Simulation summary

Formula & Space group & Case & Functional & Remark & Result \\
\hline
Nb5Pd4Au & P4/mmm & - & DFT (r2SCAN) & - & ρλ product along the least favorable axis 12.7 ×10⁻¹⁶ Ω m² \\
Ba$_2$La$_2$MnW$_2$O$_{12}$ & No. 166 & - & r²SCAN+U & - & magnetic moment 0.00 μ_B/atom \\
glassy Al34.5Hf4.5Ba2.1O51.3N7.7 & - & - & DFT (r2SCAN) & a learned potential made the glass & static relative permittivity 10.2 \\
L12 titanium trialuminide & No. 221 & +0.5% biaxial strain in the (001) plane & hybrid DFT (HSE06) & without LO-TO splitting & ω$_{max}$(Γ) 352 cm^-1 \\